Simulation summary

crystal	space group	system	method	result
Cu$_{7}$Ag	Pmmm	(001) surface, terminated by a half layer of Ag, with Cu beneath	r²SCAN	vacuum work function 4.29 eV
C$_{2}$H$_{10}$F$_{10}$N$_{2}$Np$_{2}$	C2/c	-	r2SCAN+rVV10 and HSE06	high-frequency relative permittivity 2.56; ionic dielectric constant 7.74; optical index n 1.60; optical anisotropy Δn 0.039; optical reflectivity at photon energies below E$_{g}$ 0.053; electronic polarizability 19.7 Å³ per formula unit
Nb$_{2}$Fe$_{5}$AlB$_{2}$	P4/mbm	-	r²SCAN	avg. Bader vol. (Nb) 12.3 Å3; avg. Bader vol. (Fe) 12.4 Å3; avg. Bader vol. (Al) 5.8 Å3; avg. Bader vol. (B) 8.0 Å3
Ca$_{5}$Pt$_{2}$Bi	I4/mcm	-	r²SCAN	reflectance (λ = 450 nm) 41 %; reflectance (λ = 550 nm) 34 %; reflectance (λ = 633 nm) 38 %; reflectance (λ = 650 nm) 37 %
Ba$_{2}$HfSTe$_{2}$Se	Immm	-	M11	computed minimum direct band gap 5.391 eV
Cs$_{2}$KBi$_{2}$Cl$_{9}$	P321	-	r2SCAN+rVV10	cesium electric field gradient (V$_{zz}$) 2.33 ×10²¹ V/m²; electric field gradient asymmetry η at the cesium nucleus 0.00; unsigned quadrupole coupling constant (QCC) of Cs 0.193 MHz; highest NQR transition frequency for Cs 0.041 MHz; potassium electric field gradient (V$_{zz}$) 0.86 ×10²¹ V/m²; electric field gradient asymmetry η at the potassium nucleus 0.00
Y$_{2}$RuGa$_{2}$	C2/m	-	r²SCAN	11 component of the elastic stiffness tensor in Voigt notation 99.2 GPa; 12 component of the elastic stiffness tensor in Voigt notation 90.7 GPa; 13 component of the elastic stiffness tensor in Voigt notation 53.9 GPa; 22 component of the elastic stiffness tensor in Voigt notation 127 GPa; 23 component of the elastic stiffness tensor in Voigt notation 59.7 GPa; 33 component of the elastic stiffness tensor in Voigt notation 165 GPa
Y$_{2}$Si$_{3}$	Cmcm	-	r²SCAN	enthalpy of formation -0.72 eV atom⁻¹